DFT results

r2SCAN+rVV10 run on BaPtAuBiSb [P2_1/m] finished: reflectivity at 450 nm = 44 %, reflectivity at 550 nm = 42 %, reflectivity at 633 nm = 49 %, reflectivity at 650 nm = 51 %
r²SCAN run on LaTmS3 [P2_1/m] finished: electron effective mass along the b axis = 0.38 mₑ, electron effective mass at 5° from the c axis = 0.56 mₑ, effective mass of electrons at an angle of 5° to the normal of the (100) plane = 0.61 mₑ
r²SCAN run on Fe3CoNi4 [P4/mmm] finished: ρ = 8.71 g cm⁻³, formation energy with respect to competing phases = 49 meV/atom, cohesive energy (E_coh) = 4.75 eV per atom, Fermi-level density of states = 0.61 per eV per atom
r2SCAN+U run on Sr5Mn5O13 [P4/m] finished: energy above the convex hull = 4 meV/atom, ρ = 5.40 g cm⁻³
r²SCAN run on Sc4HfRu [P4/mmm] finished: theoretical band gap E_g = 0.00 eV
r²SCAN run on Zr2Pd3Au3 [R32] finished: real part of the dielectric function at 633 nm = 15, absorptive part ε_2 of the complex permittivity for 633 nm light = 30
HSE06 run on Hg3NI3 [Pm] finished: theoretical band gap E_g = 0.73 eV
r²SCAN run on V5W4Fe [P4/mmm] finished: average partial charge on vanadium by Bader partitioning = 0.75 e, average partial charge on tungsten by Bader partitioning = -0.75 e, average partial charge on iron by Bader partitioning = -0.72 e
r2SCAN+rVV10 run on Cs2RbAs2Cl9 [P-3m1] (remark: without LO-TO splitting) finished: ω_max(Γ) = 318 cm^-1
r2SCAN+rVV10 with HSE06 band edges run on ThNiSn (100) [F-43m]/Ca2Ge (100) [Pnma] heterostructure finished: valence band discontinuity ΔE_v (positive if higher in ThNiSn) = -0.01 eV, conduction band discontinuity ΔE_c (positive if higher in ThNiSn) = -0.47 eV
r²SCAN run on Sc5CoIr4 [P4/mmm] finished: electric field gradient (EFG) V_zz at cobalt nuclei = 1.65 ×10²¹ V/m², Co quadrupolar asymmetry parameter η_Q = 0.00, Co quadrupolar coupling constant C_Q (absolute value) = 16.8 MHz, highest Co NQR frequency = 3.59 MHz
r²SCAN run on HfN [P6_3/mmc], nonmagnetic calculation finished: ρ = 13.55 g cm⁻³, cohesive energy (E_coh) = 7.34 eV per atom, Fermi-level density of states = 0.167 per eV per atom [measured: HfN (NaCl type, Fm-3m): cohesive energy 8.03 eV per atom; HfN (cubic, Fm-3m): density 13.8 g/cm³ (298 K)]
r²SCAN run on CoSi(001) on Si(001) (remark: an idealized interface; this method failed its lab check) finished: n-type Schottky barrier height = 0.50 eV, SBH for holes = 0.27 eV
r²SCAN run on Fr2CuF6 [Fm-3m] (remark: doubtful: the cells may differ in a second way, such as a distortion that only some of them made, so their differences needn't come from the stated change) finished: near-Fermi-level density of states (DOS, window half-width ≈ 0.4 eV) = 0.312 states/eV per atom
r²SCAN run on TlBi3F10 [Fm-3m] finished: energy above the convex hull = 0.0 meV/atom, cohesive energy (E_coh) = 3.79 eV per atom, ρ = 7.78 g cm⁻³, energy of formation including the spin-orbit interaction = -2.376 eV per atom
r²SCAN run on Al4Si [I4/m] finished: average partial charge on aluminum by Bader partitioning = 0.40 e, average partial charge on silicon by Bader partitioning = -1.61 e
r2SCAN+U run on FeScIn2O6 [R3] finished: F_vib(50 K) = 63 meV/atom, F_vib(100 K) = 62 meV/atom, F_vib(200 K) = 54 meV/atom, F_vib(298 K) = 38 meV/atom, F_vib(600 K) = -47 meV/atom, F_vib(1000 K) = -216 meV/atom
OFR2 run on HfAu2 [I4/mmm] finished: ΔH_f = -0.59 eV per atom
r2SCAN+SOC run on SrSc2S4 [Pnma], holes finished: maximum S²σ/τ at 300 K = 5.0 ×10¹⁰ W/(m K² s), maximum S²σ/τ at 600 K = 16 ×10¹⁰ W/(m K² s), maximum S²σ/τ at 900 K = 27 ×10¹⁰ W/(m K² s)
r²SCAN run on Mg4Ga5Sn [P4/mmm] finished: Sn 5p PDOS per atom integrated over occupied states = 2.2, E_F-referenced center of mass of the occupied Sn 5p partial DOS = -4.14 eV
r²SCAN run on Ca4MgIn [C2/m] finished: elastic constant C44 = 23.4 GPa, elastic constant C55 = 21.9 GPa, elastic constant C66 = 24.3 GPa, elastic constant C15 = -8.6 GPa, elastic constant C25 = 3.0 GPa, elastic constant C35 = 4.6 GPa
r²SCAN run on Y6AgGa2 [Immm] finished: average partial charge on yttrium by Bader partitioning = 1.13 e, average partial charge on silver by Bader partitioning = -2.56 e, average partial charge on gallium by Bader partitioning = -2.10 e
PBEsol run on Sr2RuAlO6 [Fm-3m], Ba_Sr, 1-in-8 replacement (remark: not the ground state; doubtful: the moment doesn't fit the electron count, so bands are partly filled on this k-mesh) finished: near-Fermi-level density of states (DOS, window half-width ≈ 0.4 eV) = 0.299 states/eV per atom, spin polarisation near the Fermi level = 4.87 %, total magnetic moment per cell = 10.42 Bohr magnetons, highest spin moment of any atom = 1.602 Bohr magnetons
r²SCAN run on BaMgSn [P4/nmm] finished: elastic constant C11 = 69.9 GPa, elastic constant C12 = 11.6 GPa, elastic constant C13 = 21.3 GPa, elastic constant C33 = 50.2 GPa, elastic constant C44 = 19.3 GPa, elastic constant C66 = 31.9 GPa
r²SCAN run on Sr3Pd4Sn2 [C2/m] finished: imaginary part of the dielectric constant due to interband transitions at 3 eV = 5.9, imaginary part of the dielectric constant due to interband transitions at 5 eV = 5.0
r²SCAN run on Zn3Ga [I4/mmm] finished: ΔH_f = 0.07 eV per atom
r2SCAN+rVV10 run on melt-quenched amorphous Si0.38Ba0.28Pb0.22Te0.12O1.5 (remark: a learned potential made the glass) finished: average Born effective charge of Ba = 2.73 e, average Born effective charge of O = -1.97 e, average Born effective charge of Pb = 2.76 e, average Born effective charge of Si = 3.11 e, average Born effective charge of Te = 3.22 e
r²SCAN run on SrLaZnSbO6 [P21] finished: ΔH_f = -2.56 eV per atom
r2SCAN+rVV10 run on melt-quenched amorphous Ge0.14As0.26S0.6 (remark: a learned potential made the glass; this method failed its lab check; its conductivities tend to be low) finished: Allen–Feldman (AF) thermal conductivity at T = 300 K = 0.191 W/mK, thermal diffusivity coefficient at 300 K = 0.141 mm²/s
r2SCAN with HSE06 band edges run on ScH2 in contact with Ge (111) (remark: this method failed its lab check) finished: electron Schottky barrier = 0.46 eV, hole Schottky barrier = 0.19 eV
r²SCAN run on MnCo5Ge3 [P6_3/mcm] finished: bulk modulus B = 174 GPa
r2SCAN+rVV10 run on Tl6Br3ClF2 [C2/m] finished: energy spacing of the two uppermost valence bands = 0.76 eV